{"compound": "BaS(100)/BiOF(001) heterojunction", "method": "r2SCAN+rVV10 with HSE06 band edges", "band offset VBM(film) − VBM(substrate) [eV]": 2.04}
{"compound": "CaSc3Al8", "space_group": "R3m", "method": "r2SCAN", "450 nm reflectance [%]": 55, "550 nm reflectance [%]": 63, "633 nm reflectance [%]": 61, "650 nm reflectance [%]": 60}
{"compound": "orthorhombic intermetallic Ca2Zn4AlSn3", "space_group": "C222, no. 21", "method": "HSEsol", "calculated bandgap energy [eV]": 0.00}
{"compound": "C2/m AlNbO4(001) on P63/mmc MoSe2(0001)", "method": "r2SCAN+rVV10 with HSE06 band edges", "band offset VBM(film) − VBM(substrate) [eV]": -2.79, "band offset CBM(film) − CBM(substrate) [eV]": 0.920}